First-principles data

amorphous Si0.55Y0.4B0.05OxNy (N/(N+O) = 0.43) was studied in r2SCAN+rVV10 (remark: a learned potential made the glass), where its longitudinal sound speed c_L equals 6.38 km s⁻¹ and its shear wave velocity equals 3.38 km s⁻¹.
Within r²SCAN, cubic YIG (Y3Fe5O12) [Ia-3d, cubic] is found to have a longitudinal acoustic velocity (v_L) of 7.14 km s⁻¹, a shear wave velocity of 3.80 km s⁻¹ and a θ_Debye of 556 K. Experiment gives Y3Fe5O12 (Ia-3d) a longitudinal speed of sound of 7.29 km/s (garnet), a transverse speed of sound of 3.886 km/s (garnet, 293 K, Hill average of single-crystal elastic constants, ultrasonic pulse) and a Debye temperature of 562 K (garnet, from elastic constants).